{"formula": "Ru2ZrSi (ruthenium zirconium silicide)", "sg": "Fm-3m", "case": "temperature: 900, carriers: holes, doping: 19", "xc": "AMSET, without screening, in r²SCAN with spin-orbit coupling", "Seebeck coefficient with 10¹⁹ holes per cm³ at 900 K by AMSET [μV/K]": 318}